compound; functional; remark; result
β-PbF2 (110) on monoclinic hafnium trisulfide (001); r2SCAN+rVV10; -; "work of separation 0.245 J/m²; shortest distance across 3.35 Å; interface dipole 0.0352 eV"
tetragonal ditungsten boride (001) on cubic SrPd2 (100); r2SCAN+rVV10; -; "work of separation 3.44 J/m²; shortest distance across 2.58 Å; contact potential 1.31 eV"
I41/amd YSi2(103) on P63/mmc Ti(10-10); r2SCAN+rVV10; -; "work of separation 3.41 J/m²; shortest distance across 2.48 Å; contact potential 0.327 eV"
cubic strontium fluoride (111) on trigonal SrMg2N2 (0001); r2SCAN+rVV10; -; "work of separation 0.424 J/m²; shortest distance across 2.19 Å; interface dipole -0.996 eV"
hexagonal tungsten diselenide (0001) on rhombohedral CaPdF6 (01-12); r2SCAN+rVV10; -; "work of separation 0.250 J/m²; shortest distance across 2.87 Å; interface dipole -1.59 eV"
P-3m1 SiTe2(01-11) on Fm-3m TiN(100); r2SCAN+rVV10; -; "work of separation 0.912 J/m²; shortest distance across 2.83 Å; contact potential 2.01 eV"
P21/m TaSe3(001) on F-43m AlP(110); r2SCAN+rVV10; this method failed a lab check: work of separation; work of separation 0.459 J/m²
hexagonal manganese antimonide (10-10) on cubic sodium bromide (100), coincidence cell 2; r2SCAN+rVV10; this method failed a lab check: work of separation; work of separation 0.168 J/m²
hexagonal Nb3Te4 (10-10) on fcc copper (111), coincidence cell 2; r2SCAN+rVV10; -; "work of separation 1.56 J/m²; shortest distance across 2.48 Å; contact potential -1.12 eV"
orthorhombic magnesium tetraboride (100) on cubic indium phosphide (111)B; r2SCAN+rVV10; -; "work of separation 1.36 J/m²; shortest distance across 1.96 Å"
cubic zinc sulfide (110) on orthorhombic AlInN2 (100) [wurtzite (11-20)]; r2SCAN+rVV10; -; "work of separation 0.91 J/m²; shortest distance across 1.96 Å; interface dipole 1.16 eV"
cubic TiPtSn (110) on c-BN (110); r2SCAN+rVV10; -; "work of separation 1.59 J/m²; shortest distance across 2.01 Å; interface dipole -0.96 eV"
fcc aluminum (110) on cubic rubidium sulfide (110), coincidence cell 3; r2SCAN+rVV10; this method failed a lab check: work of separation; work of separation 0.765 J/m²
cobalt monosilicide (001)/magnesium (0001) interface; r2SCAN+rVV10; -; "work of separation 2.20 J/m²; work of adhesion (at most twice the metal's surface energy) 1.33 J/m²; contact angle 0 degrees; spacing 2.02 Å"
R-3m Bi2Te3(0001) on P4/nmm WO3(001); r2SCAN+rVV10; -; "work of separation 0.23 J/m²; shortest distance across 3.06 Å; interface dipole -1.38 eV"
Cm AlGa3N4(010) [wurtzite (11-20)] on Cmcm Ta3N5(110); r2SCAN+rVV10; -; "work of separation 1.78 J/m²; shortest distance across 1.87 Å; interface dipole 0.367 eV"